compound & symmetry & method & result \\
\hline
Tb$_{2}$Ba$_{3}$O$_{5}$Cl$_{2}$ & I4/mmm & r²SCAN & principal EFG component V$_{zz}$ at the Cl site 0.92 ×10²¹ V/m²; EFG asymmetry parameter η at the Cl site 0.00; Cl quadrupolar coupling constant C$_{Q}$ (absolute value) 1.82 MHz; highest zero-field quadrupole resonance frequency of the Cl nuclei 0.909 MHz \\
Ce2BiH3 & C2/m & r²SCAN & principal EFG component V$_{zz}$ at the Bi site 12.9 ×10²¹ V/m²; EFG asymmetry parameter η at the Bi site 0.16; Bi quadrupolar coupling constant C$_{Q}$ (absolute value) 132 MHz; highest zero-field quadrupole resonance frequency of the Bi nuclei 21.9 MHz \\
Zr$_{5}$Mn intermetallic & Cmmm & r²SCAN & principal EFG component V$_{zz}$ at the Mn site 2.90 ×10²¹ V/m²; EFG asymmetry parameter η at the Mn site 0.10; Mn quadrupolar coupling constant C$_{Q}$ (absolute value) 23.2 MHz; highest zero-field quadrupole resonance frequency of the Mn nuclei 6.93 MHz \\
MnAuTe4 & C2/m & r2SCAN+rVV10 & principal EFG component V$_{zz}$ at the Mn site 1.47 ×10²¹ V/m²; EFG asymmetry parameter η at the Mn site 0.05; Mn quadrupolar coupling constant C$_{Q}$ (absolute value) 11.7 MHz; highest zero-field quadrupole resonance frequency of the Mn nuclei 3.51 MHz \\
La$_{2}$Ag$_{2}$In intermetallic & Cmmm & r²SCAN & principal EFG component V$_{zz}$ at the La site -6.00 ×10²¹ V/m²; EFG asymmetry parameter η at the La site 0.81; La quadrupolar coupling constant C$_{Q}$ (absolute value) 29.9 MHz; highest zero-field quadrupole resonance frequency of the La nuclei 5.95 MHz; principal EFG component V$_{zz}$ at the Ag site 10.9 ×10²¹ V/m²; EFG asymmetry parameter η at the Ag site 0.20 \\
AuScS2 & P2/c & r²SCAN & principal EFG component V$_{zz}$ at the Sc site 0.84 ×10²¹ V/m²; EFG asymmetry parameter η at the Sc site 0.67; Sc quadrupolar coupling constant C$_{Q}$ (absolute value) 4.49 MHz; highest zero-field quadrupole resonance frequency of the Sc nuclei 0.917 MHz; principal EFG component V$_{zz}$ at the S site 7.40 ×10²¹ V/m²; EFG asymmetry parameter η at the S site 0.06 \\
bismuth iron protactinium oxide (BiFePaO$_{5}$) & C2/c & r2SCAN+U & principal EFG component V$_{zz}$ at the Bi site 21.2 ×10²¹ V/m²; EFG asymmetry parameter η at the Bi site 0.58; Bi quadrupolar coupling constant C$_{Q}$ (absolute value) 216 MHz; highest zero-field quadrupole resonance frequency of the Bi nuclei 35.0 MHz; principal EFG component V$_{zz}$ at the Fe site -9.10 ×10²¹ V/m²; EFG asymmetry parameter η at the Fe site 0.94 \\
Nb5VRu4 & C2/m & r²SCAN & principal EFG component V$_{zz}$ at the V site -0.85 ×10²¹ V/m²; EFG asymmetry parameter η at the V site 0.07; V quadrupolar coupling constant C$_{Q}$ (absolute value) 1.07 MHz; highest zero-field quadrupole resonance frequency of the V nuclei 0.230 MHz \\
Hf$_{2}$MoGa intermetallic & P4/mmm & r²SCAN & principal EFG component V$_{zz}$ at the Hf site 1.33 ×10²¹ V/m²; EFG asymmetry parameter η at the Hf site 0.00; Hf quadrupolar coupling constant C$_{Q}$ (absolute value) 108 MHz; highest zero-field quadrupole resonance frequency of the Hf nuclei 23.2 MHz; principal EFG component V$_{zz}$ at the Mo site 10.2 ×10²¹ V/m²; EFG asymmetry parameter η at the Mo site 0.00 \\
Y$_{6}$Ag$_{16}$Al$_{7}$ intermetallic & Fm-3m & r²SCAN & principal EFG component V$_{zz}$ at the Y site 5.79 ×10²¹ V/m²; EFG asymmetry parameter η at the Y site 0.00 \\
VMn5Ga2 & I4/mmm & r²SCAN & principal EFG component V$_{zz}$ at the V site -0.17 ×10²¹ V/m²; EFG asymmetry parameter η at the V site 0.00; V quadrupolar coupling constant C$_{Q}$ (absolute value) 0.213 MHz; highest zero-field quadrupole resonance frequency of the V nuclei 0.046 MHz; principal EFG component V$_{zz}$ at the Ga site -4.66 ×10²¹ V/m²; EFG asymmetry parameter η at the Ga site 0.00 \\
Al$_{2}$Pt$_{2}$NiCoTi$_{2}$ & P-4m2 & r²SCAN & principal EFG component V$_{zz}$ at the Ti site 0.37 ×10²¹ V/m²; Ti quadrupolar coupling constant C$_{Q}$ (absolute value) 2.21 MHz; highest zero-field quadrupole resonance frequency of the Ti nuclei 0.474 MHz \\
Fe$_{3}$Sb$_{4}$O$_{6}$F$_{6}$ & R3m & r2SCAN+U & principal EFG component V$_{zz}$ at the Fe site 21.4 ×10²¹ V/m²; EFG asymmetry parameter η at the Fe site 0.11; principal EFG component V$_{zz}$ at the F site 7.18 ×10²¹ V/m²; EFG asymmetry parameter η at the F site 0.00 \\
copper gallium chloride (CuGaCl$_{4}$) & Pna2$_{1}$ & r²SCAN & principal EFG component V$_{zz}$ at the Cu site -1.33 ×10²¹ V/m²; EFG asymmetry parameter η at the Cu site 0.87; Cu quadrupolar coupling constant C$_{Q}$ (absolute value) 7.09 MHz; highest zero-field quadrupole resonance frequency of the Cu nuclei 3.96 MHz; principal EFG component V$_{zz}$ at the Ga site 0.31 ×10²¹ V/m²; EFG asymmetry parameter η at the Ga site 0.52 \\
WK$_{2}$O$_{2}$F$_{4}$ & C2/m & r²SCAN & principal EFG component V$_{zz}$ at the K site 0.66 ×10²¹ V/m²; EFG asymmetry parameter η at the K site 0.16; K quadrupolar coupling constant C$_{Q}$ (absolute value) 0.958 MHz; highest zero-field quadrupole resonance frequency of the K nuclei 0.481 MHz; principal EFG component V$_{zz}$ at the W site -102 ×10²¹ V/m²; EFG asymmetry parameter η at the W site 0.06 \\
ScIr$_{4}$Al$_{3}$ intermetallic & P4/mmm & r²SCAN & principal EFG component V$_{zz}$ at the Sc site 0.19 ×10²¹ V/m²; EFG asymmetry parameter η at the Sc site 0.00; Sc quadrupolar coupling constant C$_{Q}$ (absolute value) 1.01 MHz; highest zero-field quadrupole resonance frequency of the Sc nuclei 0.216 MHz \\